NiSbF5 (No. 2) / r2SCAN+U / c_v at 298 K 0.542 J/g·K
ordered Ge0.75Si0.25O2 (No. 154) / DFT (r2SCAN) / c_v at 298 K 0.535 J/g·K
AlScMnS4 (No. 74) / DFT (r2SCAN) / c_v at 298 K 0.609 J/g·K
tusionite (MnSnB2O6) / r2SCAN+U / c_v at 298 K 0.537 J/g·K
Cs2U2O7 (C2/m) / DFT (r2SCAN) / c_v at 298 K 0.268 J/g·K
PuLi8O6 (No. 148) / DFT (r2SCAN) / c_v at 298 K 0.704 J/g·K
TiMg2Y3S8 (No. 166) / DFT (r2SCAN) / c_v at 298 K 0.511 J/g·K
AgTmTe2 (No. 164) / r2SCAN+rVV10 / c_v at 298 K 0.184 J/g·K
PrNaO2 (No. 141) / DFT (r2SCAN) / c_v at 298 K 0.442 J/g·K